1. Zr$_6$O (No. 162): r²SCAN CIE 1976 lightness 81, CIE a* 0.00, color parameter b* 1, metric chroma C*$_{ab}$ 1
2. Zn$_6$Pd$_6$Y (No. 71): r²SCAN CIE 1976 lightness 80, CIE a* 4, color parameter b* 3, metric chroma C*$_{ab}$ 5
3. IrNi$_2$Hf$_2$ (No. 127): r²SCAN CIE 1976 lightness 77, CIE a* 1, color parameter b* 8, metric chroma C*$_{ab}$ 8
4. HfTa4Fe5 (P4/mmm): r²SCAN CIE 1976 lightness 78, CIE a* 0.00, color parameter b* 0.00, metric chroma C*$_{ab}$ 0.00